## BaRh3BAs (Cmcm)
r2SCAN results
E_hull: 82 meV per atom
E_coh: 5.16 eV atom⁻¹
DOS at E_F: 0.26 per eV per atom
bare electronic specific heat coefficient γ: 3.66 mJ/(mol K²)
crystallographic density D_x: 8.26 g/cm3